{"compound": "YNiSi", "space_group": "Pnma", "method": "r²SCAN", "formation energy [eV/atom]": -0.8}